Calculations on trigonal Nb3TaC2As2 [#156] with HSE06 yield a cell volume of 112.7 Å³ and a number of formula units Z of 1.